Computed values

CSe2 (space group Pnma) | HSE06+D3 | volume of the conventional unit cell: 402.1 Å³ | number of formula units Z: 4 | volume per atom: 33.50 Å³
orthorhombic GaIn₃P₂Sb₂ (space group Pmm2) | optPBE-vdW | volume of the conventional unit cell (8 atoms): 240.2 Å³
InAl4Sb5 (space group I-4) | PBEsol | volume of the conventional unit cell: 602.7 Å³ | number of formula units Z: 2
monoclinic CdSbS₂Br (space group C2/m) | r2SCAN | volume of the conventional unit cell (Z = 4): 505.6 Å³ | volume per atom: 25.28 Å³
hexagonal MgSnSe₂ (space group P6₃mc) | r2SCAN+rVV10 | volume of the conventional unit cell (Z = 2): 225.2 Å³
rhombohedral PtNiBr₆ (space group R-3) | r2SCAN (remark: not the ground state) | volume of the conventional unit cell (hexagonal axes, Z = 3): 597.6 Å³
orthorhombic Pd₅Ni₅Ta₂ (space group Pmmm) | PBEsol | volume of the conventional unit cell (Z = 1): 158.7 Å³
tetragonal GaCo₂Fe₃ (space group P4/mmm) | r2SCAN | volume of the conventional unit cell (12 atoms): 141.1 Å³ | volume per atom: 11.76 Å³
rhombohedral Cd₄AuKAs₂ (space group R-3m) | r2SCAN | volume of the conventional unit cell (hexagonal axes): 630.0 Å³ | number of atoms in the cell: 24
hexagonal Sc₂La₂Si₃ (space group P-6m2) | LDA | volume of the conventional unit cell (Z = 1): 192.5 Å³
cubic AlSb (space group F-43m) | PET-OMAD-S (machine-learned potential) | volume of the conventional unit cell: 233.2 Å³ | number of atoms in the cell: 8
AgZn5 (space group Cmmm) | PBEsol | volume of the conventional unit cell (12 atoms): 172.7 Å³ | volume per atom: 14.39 Å³
monoclinic In₂AuAgTe₄ (space group P2₁) | r2SCAN+rVV10 | volume of the conventional unit cell (16 atoms): 529.1 Å³
hexagonal Ni₂ScSi (space group P6₃/mmc) | PBEsol | volume of the conventional unit cell (Z = 2): 107.2 Å³
monoclinic GaCo₅Mn₄ (space group C2/m) | r2SCAN | volume of the conventional unit cell (Z = 2): 228.6 Å³
monoclinic Zn₃Cd₂MgO₆ (space group Cm) | PET-OMat-S (machine-learned potential) | volume of the conventional unit cell: 330.8 Å³ | number of atoms in the cell: 24 | volume per atom: 13.78 Å³
KPaTe2 (space group R-3m) | r2SCAN+rVV10 | volume of the conventional unit cell (hexagonal axes): 422.5 Å³ | number of atoms in the cell: 12
orthorhombic Au₅Cr (space group Pmmm) | r2SCAN+rVV10 | volume of the conventional unit cell: 101.4 Å³ | number of atoms in the cell: 6 | volume per atom: 16.90 Å³
orthorhombic W₅Ta (space group Cmmm) | r2SCAN | volume of the conventional unit cell (12 atoms): 194.2 Å³ | volume per atom: 16.18 Å³
Sn2Ge2Si9C (space group Cm) | PBEsol | volume of the conventional unit cell (Z = 2): 563.4 Å³
cubic CaLi₂ (space group Fd-3m) | PET-OMat-S (machine-learned potential) | volume of the conventional unit cell: 664.6 Å³ | number of formula units Z: 8
orthorhombic V₃W₅ (space group Cmmm) | PBEsol | volume of the conventional unit cell: 234.0 Å³ | number of formula units Z: 2
ScN (space group P63/mmc) | SevenNet-l3i5 (machine-learned potential) | volume of the conventional unit cell: 47.15 Å³ | number of formula units Z: 2 | volume per atom: 11.79 Å³
orthorhombic InAl₄NAs₄ (space group Imm2) | PBEsol | volume of the conventional unit cell (Z = 2): 416.3 Å³
rock-salt HfC | PBEsol | volume of the conventional unit cell: 97.66 Å³ | number of atoms in the cell: 8
tetragonal AgRaF₄ (space group I4/mcm) | r2SCAN | volume of the conventional unit cell (Z = 4): 453.4 Å³
monoclinic PtVTe₄ (space group C2/m) | PBE+D3(BJ) | volume of the conventional unit cell (12 atoms): 294.6 Å³ | volume per atom: 24.55 Å³
cubic In₃AlN₄ (space group Pm-3m) | PBEsol | volume of the conventional unit cell: 93.56 Å³ | number of formula units Z: 1
monoclinic IrSr₂ (space group C2/m) | PET-OMAD-S (machine-learned potential) | volume of the conventional unit cell (Z = 4): 365.0 Å³ | volume per atom: 30.42 Å³
LuS (space group P63mc) | PBE+D3 | volume of the conventional unit cell (Z = 2): 102.3 Å³
ScPd4Au (space group Cmmm) | r2SCAN | volume of the conventional unit cell: 191.3 Å³ | number of formula units Z: 2
monoclinic GaAlB₂O₆ (space group P2/c) | r2SCAN | volume of the conventional unit cell: 174.6 Å³ | number of formula units Z: 2